Calculated properties

With r2SCAN, we obtain for ordered Sr0.5Ca0.5NiSnGe2 in Amm2 (1 + 1 superlattice) a mean Ca–neighbor distance (17 nearest neighbors) of 3.409 Å.